ErAlN2 (space group R-3m)
functional: r²SCAN
remark: 4f moments left out
magnetic moment: 0.00 μB per atom

TiCo6Si2Ge4 (space group P-6m2)
functional: optB88-vdW
computed band gap: 0.00 eV

GaAl2N3 (space group I4/mmm), -1.5% biaxial strain in the (100) plane
functional: PBEsol
volume: 8.5 Å³ per atom

ZnGaGeP3 (space group Cm)
functional: HSE06
formation energy: -0.35 eV per atom